With DFT-r2SCAN, we obtain for rhombohedral Fr2BaP2O6 in R-3m, rhombohedral a hull distance of 9 meV atom⁻¹, a D_calc of 5.72 g/cm^3 and a SOC-corrected formation energy of -2.575 eV atom⁻¹.
Calculations on monoclinic Sr6MgRu2O12 in C2/m, monoclinic with DFT-r2SCAN yield a hull distance of 0.0 meV atom⁻¹, an atomization energy per atom of 5.36 eV atom⁻¹ and a D_calc of 5.43 g/cm^3.
Calculations on Bi2MnS4 in Fd-3m with r²SCAN+rVV10 yield a hull distance of 49 meV atom⁻¹, an atomization energy per atom of 3.57 eV atom⁻¹, a D_calc of 5.64 g/cm^3 and a SOC-corrected formation energy of -0.492 eV atom⁻¹.
Calculations on monoclinic Cs2BaCu2H6 in C2/m, monoclinic with DFT-r2SCAN yield a hull distance of 101 meV atom⁻¹, an atomization energy per atom of 2.51 eV atom⁻¹ and a D_calc of 3.88 g/cm^3.